DFT results

- Ga<sub>2</sub>In<sub>2</sub>As<sub>3</sub>Sb system at a strain level of −2 percent: golden rule with model ε(q) on k·p from HSE with spin-orbit coupling, exact exchange interpolated by composition log10 of the direct electron-electron-hole Auger recombination coefficient -27.27 cm⁶/s, common logarithm of the Auger coefficient for the direct ehh process -26.64 cm⁶/s